{"formula": "La3Si2", "sg": "P4/mbm", "xc": "SCAN", "unit cell volume [Å³]": 280.5, "number of formula units Z": 2, "volume per atom [Å³]": 28.05}
{"formula": "Hg6ZnS2Se5", "sg": "R3m, No. 160", "xc": "Stillinger-Weber (force field)", "unit cell volume (hexagonal axes, 42 atoms) [Å³]": 1109, "volume per atom [Å³]": 26.40}
{"formula": "L12 PtPd3", "xc": "DFT (r2SCAN)", "unit cell volume (4 atoms) [Å³]": 59.88, "volume per atom [Å³]": 14.97}
{"formula": "NaCl-type molybdenum mononitride", "xc": "r²SCAN+rVV10", "unit cell volume (8 atoms) [Å³]": 80.61, "volume per atom [Å³]": 10.08}